compound & space group & method & remark & result \\
\hline
Cu$_2$HgSSeSiTe$_2$ & Cm & HSE & - & unit-cell volume (16 atoms) 397.6 Å³ \\
Bi$_8$Ni$_{12}$O$_{37}$ & P23 & r²SCAN & - & unit-cell volume 628.1 Å³; number of formula units Z 1 \\
Ti3Ir2NiZn2Si & Amm2 & SevenNet-l3i5 (machine-learned potential) & - & unit-cell volume (18 atoms) 258.6 Å³ \\
BaLi$_4$Sb$_2$ & C2/m & GGA-PBEsol & - & unit-cell volume (14 atoms) 335.5 Å³ \\
AgAuI$_2$ & C2/m & r²SCAN & - & unit-cell volume (Z = 2) 281.8 Å³ \\
AgCsSiTe$_3$ & Cmcm & r2SCAN+rVV10 & - & unit-cell volume (48 atoms) 1815 Å³; volume per atom 37.82 Å³ \\
CdO$_2$Sr & Pnma & SCAN+rVV10 & - & unit-cell volume (16 atoms) 241.0 Å³ \\
Ca2MgZn3O6 & R3 & rigid-ion Morse (force field) & - & unit-cell volume (hexagonal axes) 491.9 Å³; number of atoms in the cell 36 \\
C$_3$PTa$_4$ & R$\bar{3}$m & PET-OMat-S (machine-learned potential) & - & unit-cell volume (hexagonal axes) 299.7 Å³; number of formula units Z 3; volume per atom 12.49 Å³ \\
AlIn$_5$P$_3$Sb$_3$ & Amm2 & GGA-PBEsol & - & unit-cell volume 565.0 Å³; number of formula units Z 2 \\
GaI$_4$LiNa$_2$ & I4/mmm & GGA-PBEsol & - & unit-cell volume (Z = 2) 501.5 Å³ \\
Ag$_{16}$Al$_8$BiGa$_7$Se$_{32}$ & I$\bar{4}$ & HSEsol & - & unit-cell volume (Z = 2) 3132 Å³; volume per atom 24.47 Å³ \\
AlNbTe$_2$ & P$\bar{3}$m1 & MACE-MPA-0 (machine-learned potential) & - & unit-cell volume 97.00 Å³; number of atoms in the cell 4 \\
F$_4$MgZn & I4$_1$md & GGA-PBEsol & - & unit-cell volume 270.8 Å³; number of formula units Z 4 \\
ZnGa2S4 & I-42m & r²SCAN & - & unit-cell volume (14 atoms) 290.4 Å³ \\
AlIn$_5$Sb$_6$ & P3m1 & r²SCAN & - & unit-cell volume (12 atoms) 410.5 Å³ \\
AsAuCa & F$\bar{4}$3m & r2SCAN+rVV10 & - & unit-cell volume (12 atoms) 275.6 Å³ \\
BaCaMo2O8 & P2/c & HSE & - & unit-cell volume 358.6 Å³; number of atoms in the cell 24 \\
Mn2Fe3Ni7 & Fmmm & GGA-PBEsol & - & unit-cell volume 520.9 Å³; number of formula units Z 4; volume per atom 10.85 Å³ \\
BaK$_2$Mo$_2$O$_8$ & R$\bar{3}$m & r2SCAN-L & - & unit-cell volume (hexagonal axes) 664.1 Å³; number of formula units Z 3 \\
BSb & P4$_2$/mnm & GGA-PBEsol & - & unit-cell volume (8 atoms) 149.4 Å³ \\
Pb$_5$Se$_6$Sn & C2/m & GFN1-xTB (tight binding) & - & unit-cell volume 607.1 Å³; number of atoms in the cell 24 \\
delta-Ga & R-3m & r²SCAN & - & unit-cell volume (hexagonal axes) 1199 Å³; number of atoms in the cell 66 \\
Ba$_3$BeN$_2$O & P4/mmm & GGA-PBEsol & - & unit-cell volume 140.2 Å³; number of atoms in the cell 7; volume per atom 20.03 Å³ \\
AgIn$_2$Ni$_3$Zr$_2$ & P$\bar{4}$m2 & SevenNet-0 (machine-learned potential) & doubtful: it relaxed to a cell whose proportions differ from the given one's by over 8% & unit-cell volume (8 atoms) 134.4 Å³ \\
Al$_2$As$_4$Mg$_3$ & P$\bar{3}$m1 & r2SCAN+rVV10 & - & unit-cell volume 200.7 Å³; number of formula units Z 1; volume per atom 22.30 Å³ \\
Sr2SnTiO6 & I4/m & GGA-PBEsol & - & unit-cell volume (20 atoms) 250.5 Å³ \\
AuPt$_3$Sn$_8$ & R$\bar{3}$ & r²SCAN & - & unit-cell volume (hexagonal axes) 861.1 Å³; number of atoms in the cell 36 \\
INTh & P4/nmm & SevenNet-0+D3(BJ) (machine-learned potential) & - & unit-cell volume (6 atoms) 151.2 Å³; volume per atom 25.20 Å³ \\
marcasite-type FeSe$_2$ & Pnnm & PET-OMat-S (machine-learned potential) & - & unit-cell volume (Z = 2) 99.56 Å³ \\
Cu$_3$S$_3$SeV & R3m & MACE-MPA-0 (machine-learned potential) & - & unit-cell volume (hexagonal axes) 494.9 Å³; number of atoms in the cell 24; volume per atom 20.62 Å³ \\
Ag$_3$CaSr$_2$ & P4/mmm & revTPSS & - & unit-cell volume 166.0 Å³; number of formula units Z 1 \\